Ba(IO3)2 (Fdd2) by GGA-PBE -> magnetic moment 0.00 μB/formula unit
ZnCuHf2O6 (R3) by DFT-LDA (remark: another spin order may be lower) -> magnetic moment 1.0 μB/formula unit
Ti$_4$Ta$_3$Os$_7$ (P4/mmm) by GGA-PBE -> magnetic moment 0.00 μB/formula unit
CoIr$_3$Ni$_2$Si$_3$ (P3m1) by GGA-PBE (remark: another spin order may be lower) -> magnetic moment 2.83 μB/formula unit
Ho$_2$CN$_2$O$_2$ (P$\bar{3}$m1) by SCAN0 (remark: other calculations of this phase find no net moment) -> magnetic moment 8.00 μB/formula unit
Rb$_2$AgBiF$_6$ (Fm$\bar{3}$m) by optB86b-vdW -> magnetic moment 0.00 μB/formula unit
pyrite-type GeN$_2$ by r2SCAN meta-GGA -> magnetic moment 0.00 μB/formula unit
BaNiTeO$_6$ (P312) by r2SCAN+U -> magnetic moment 0.00 μB/formula unit
VMo$_3$O$_6$ (R3) by r2SCAN+U -> magnetic moment 1.0 μB/formula unit
AgAsSe$_2$ (R$\bar{3}$m) by r2SCAN meta-GGA -> magnetic moment 0.00 μB/formula unit
Ra$_2$InSb$_2$F (P4$_2$/mcm) by r2SCAN meta-GGA -> magnetic moment 0.00 μB/formula unit
Ag$_6$ZnGa (Fm$\bar{3}$m) by GGA-PBEsol -> magnetic moment 0.00 μB/formula unit